{"formula": "Na2GaF5 (sodium gallium fluoride)", "sg": "P4/mmm, #123", "xc": "DFT-r2SCAN", "electron band mass [mₑ]": 0.58}
{"formula": "Ca-Au-Zn compound CaAu5Zn2", "sg": "Immm, #71", "xc": "DFT-r2SCAN", "imaginary dielectric function ε2 (interband only) at 0.5 eV": 93, "imaginary dielectric function ε2 (interband only) at 0.75 eV": 53, "imaginary dielectric function ε2 (interband only) at 1 eV": 42, "imaginary dielectric function ε2 (interband only) at 1.25 eV": 38, "imaginary dielectric function ε2 (interband only) at 1.5 eV": 22, "imaginary dielectric function ε2 (interband only) at 2 eV": 13}
{"formula": "AlTlPo2", "sg": "I4/mcm, #140", "xc": "r2SCAN shifted to the HSE06 gap + spin-orbit coupling", "n(E ⊥ c) at 589 nm": 3.88, "c-axis refractive index at 589 nm": 4.52}
{"formula": "KYS2", "sg": "R-3m", "xc": "r2SCAN+rVV10, without spin-orbit coupling, averaged at 300 K, over all directions", "direction-averaged hole mass [mₑ]": 0.88}
{"formula": "YWB4 (yttrium tungsten boride)", "sg": "Pbam, #55", "case": "temperature: 300", "xc": "DFT-r2SCAN", "lattice thermal conductivity along [001] at 300 K obtained by solving the BTE with r2SCAN force constants [W/(m K)]": 55.40}
{"formula": "CaCuC2 (calcium copper carbide)", "sg": "Amm2, #38", "xc": "DFT-r2SCAN", "V/N [Å3/atom]": 13.1}
{"formula": "Rh2ZrHfLi2Ge2", "sg": "P-4m2, #115", "xc": "DFT-r2SCAN", "calculated min. direct gap [eV]": 1.94, "calculated band gap in the presence of spin-orbit coupling [eV]": 1.68}
{"formula": "Na3Cr2NpSe6 (sodium chromium neptunium selenide)", "sg": "C2/m, #12", "xc": "DFT-r2SCAN", "electric field gradient (EFG) Vzz at chromium nuclei [×10²¹ V/m²]": -0.54, "electric field gradient asymmetry η at the chromium nucleus": 0.10, "magnitude of e²qQ/h at the Cr site [MHz]": 1.95, "highest nuclear quadrupole resonance frequency of chromium [MHz]": 0.978}
{"formula": "Hf-Zr-Ga compound Hf2ZrGa4", "sg": "I4/mmm, #139", "xc": "DFT-r2SCAN", "avg. Bader vol. (Hf) [Å³]": 15.7, "avg. Bader vol. (Zr) [Å³]": 17.2, "avg. Bader vol. (Ga) [Å³]": 19.9}
{"formula": "Ta3Co4Ge4 (tantalum cobalt germanide)", "sg": "Immm, #71", "xc": "SevenNet-l3i5 (machine-learned potential)", "modulus of rigidity (Hill average) [GPa]": 54.59, "aggregate Young's modulus Y (VRH) [GPa]": 150.5, "isotropic Poisson ratio (VRH)": 0.378, "longitudinal wave speed cL in a polycrystal [km s⁻¹]": 4.926, "polycrystalline transverse sound velocity [km s⁻¹]": 2.179, "elastic-constant Debye temperature TD [K]": 303.5}
{"formula": "Mn-Ir compound MnIr3", "sg": "Pmm2, #25", "xc": "DFT-r2SCAN", "electric field gradient (EFG) Vzz at manganese nuclei [×10²¹ V/m²]": 2.06, "magnitude of e²qQ/h at the Mn site [MHz]": 16.4, "highest nuclear quadrupole resonance frequency of manganese [MHz]": 4.92}
{"formula": "BaSr2O3", "sg": "Immm", "case": "Er on Sr's site", "xc": "r2SCAN with HSE06 band edges", "remark": "4f levels left out", "donor level (+1/0) above Ev [eV]": 3.92, "donor level (+1/0) below Ec [eV]": 0.01}
{"formula": "SrBi2O4(100) (C2/m) with a BN(110) (F-43m) overlayer", "xc": "r2SCAN+rVV10", "work of separation W_sep [J m-2]": 0.646, "shortest film–substrate distance [Å]": 1.54, "interfacial dipole energy [eV]": 2.29}
{"formula": "NiGe2", "sg": "Cmce", "xc": "DFT-r2SCAN", "plasma frequency [eV]": 5.18, "root-mean-square Fermi velocity [×10⁵ m/s]": 6.47, "λ × ρ0 [×10⁻¹⁶ Ω m²]": 12.9, "minimum plasma energy ħω_p [eV]": 3.59, "ωp,max [eV]": 5.90, "electrical resistivity times electron mean free path (ρ·λ) for transport along the best axis [×10⁻¹⁶ Ω m²]": 10.6}
{"formula": "Nb6C5 on a SiGe(100) substrate", "xc": "DFT-r2SCAN", "interface energy [J m-2]": 1.16}
{"formula": "Tl3PaS4", "sg": "Cmmm", "xc": "r2SCAN shifted to the HSE06 gap + spin-orbit coupling", "n(0)": 2.78, "high-frequency dielectric constant": 7.75, "refractive index at 589 nm": 3.15, "optical birefringence (λ → ∞)": 0.132, "refractive-index anisotropy at 589 nm": 0.202, "optical absorption edge at 1 μm⁻¹ (direct transitions only) [eV]": 1.82}
{"formula": "Sc-Ru-Ag compound Sc2RuAg3", "sg": "P4/mmm, #123", "xc": "DFT-r2SCAN", "unscreened intraband plasma energy [eV]": 4.95, "minimum unscreened plasma energy over polarizations [eV]": 4.02, "lowest plasmon frequency [eV]": 9.41, "plasmonic figure of merit −ε′/ε″ at 633 nm": 0.28, "total solar absorptance of an opaque surface [%]": 39, "fraction of daylight transmitted by a 10-nm-thick film [%]": 32}
{"formula": "Ba3Ce2NpN6", "sg": "C2/m", "xc": "DFT-r2SCAN", "enthalpy of formation [eV per atom]": -1.26}
{"formula": "Ba3Si2As4", "sg": "C2/c", "xc": "r2SCAN+rVV10 shifted to the HSE06 gap", "589 nm index of refraction with vibration direction approximately normal to (100)": 3.53, "refractive index along the b axis at 589 nm": 3.78, "n (λ = 589 nm, E at 3° to c)": 4.34}
{"formula": "Li4Dy3YS8 (lithium dysprosium yttrium sulfide)", "sg": "R-3m, #166", "xc": "DFT-r2SCAN", "effective hole mass parallel to the ab plane [mₑ]": 2.2, "effective hole mass along the crystallographic c axis [mₑ]": 0.45}
{"formula": "CaMg5Se6 (calcium magnesium selenide)", "sg": "C2/m, #12", "xc": "DFT-r2SCAN", "highest phonon frequency ω_max [cm^-1]": 322, "frequency of the uppermost LO branch as q → 0 [cm^-1]": 322, "⟨ωph⟩ [cm^-1]": 162, "θD (from mean phonon frequency) [K]": 311, "largest phonon band gap [cm^-1]": 0, "zero-point energy (ZPE) [meV per atom]": 30.2}
{"formula": "V5C2", "sg": "C2/c", "xc": "DFT-r2SCAN", "net spin moment [μB/atom]": 0.00}
{"formula": "BaSn4Bi", "sg": "Immm", "xc": "DFT-r2SCAN", "Ba 5p PDOS per atom integrated over occupied states": 6.0, "EF-referenced center of mass of the occupied Ba 5p partial DOS [eV]": -13.86, "Sn 5s PDOS per atom integrated over occupied states": 1.6, "EF-referenced center of mass of the occupied Sn 5s partial DOS [eV]": -6.92, "Sn 5p PDOS per atom integrated over occupied states": 2.7, "EF-referenced center of mass of the occupied Sn 5p partial DOS [eV]": -2.56}
{"formula": "Ni-Pd-Ga compound NiPd3Ga2", "sg": "Ibam, #72", "xc": "DFT-r2SCAN", "avg. Bader vol. (Ni) [Å³]": 11.9, "avg. Bader vol. (Pd) [Å³]": 16.8, "avg. Bader vol. (Ga) [Å³]": 11.8}